Computed values

[PBEsol] trigonal MgTiTe2 [#164]: volume of the unit cell = 95.12 Å³, number of formula units Z = 1, volume per atom = 23.78 Å³
[LAK] NaLiSO [P3m1]: unit cell volume = 130.2 Å³, number of formula units Z = 2
[SevenNet-0 (machine-learned potential)] monoclinic Ba2O5I [#5]: unit-cell volume (16 atoms) = 347.5 Å³
[r²SCAN+rVV10] C10H14N2O5 [P1]: conventional cell volume (Z = 2) = 523.9 Å³